DFT results

crystal, space group, experiment, method, frequency of the strongest IR mode [cm⁻¹], intensity of the strongest IR band [km/mol], total infrared absorption intensity [km/mol], largest ωLO among the polar modes [cm⁻¹]
CoBr2, P-3m1, -, r²SCAN+U+rVV10 and HSE06, 173, 257, 296, 224
CoCr3O12Y4, "P-1, no. 2", -, r²SCAN+U and HSE06, 415, 2356, 17530, 720
BiBrMnS2, "C2/m, no. 12", -, r²SCAN and PBEsol+U, 128, 862, 2201, 311
Zr11VO24, Pmm2, -, r²SCAN+U and HSE06, 463, 7968, 46743, 790
cobalt carbonate (CoCO3), "R-3c, no. 167", -, r²SCAN+U and HSE06, 1405, 3188, 3964, 1574
CdMgTe2, "Cm, no. 8", -, r²SCAN+rVV10 and r²SCAN, 255, 139, 762, 279
terbium iron borate (TbFe3(BO3)4), "R32, no. 155", -, r²SCAN+U and HSE06, 1224, 8989, 22077, 1427
GaK2NaP2, "Ibam, no. 72", -, r²SCAN+rVV10 and r²SCAN, 240, 888, 1850, 322
CsGaH4, Pnma, -, r²SCAN, 1760, 839, 4695, 1857
Bi4Si3O12, I-43d, -, r²SCAN, 886, 6843, 19269, 994
Br2PdSe6, "P-1, no. 2", -, r²SCAN+rVV10 and r²SCAN, 94, 45.9, 268, 274
CuGd2KSe4, "Cmcm, no. 63", -, r²SCAN+rVV10 and PBEsol, 167, 344, 1690, 214
F5NiY, "C2/c, no. 15", -, r²SCAN+U and HSE06, 497, 597, 1963, 639
zinc sulfide (ZnS), "P3m1, no. 156", "ZnS (zincblende, F-43m): zone-centre LO phonon 350 cm⁻¹ (298 K, Raman scattering)", r²SCAN, 274, 339, 532, 343
M′-samarium tantalate, -, -, r²SCAN, 653, 1166, 5947, 829
Bi2Se2Te, "R3m, no. 160", -, r²SCAN+rVV10 and r²SCAN, 75, 2105, 2396, 171
Ba3BiLaS6, "R-3c, no. 167", -, r²SCAN+rVV10 and r²SCAN, 149, 2211, 5490, 292
orthorhombic cesium aluminum hydride, -, -, r²SCAN, 719, 932, 5215, 1807
La4OSe6V, "P63mc, no. 186", -, r²SCAN and PBEsol+U, 335, 1493, 5516, 367
GdRbTe4, "P4/nbm, no. 125", -, r²SCAN+rVV10 and PBEsol, 124, 351, 458, 169
Al2Cu3GaSe6, "C2, no. 5", -, r²SCAN, 334, 323, 2538, 381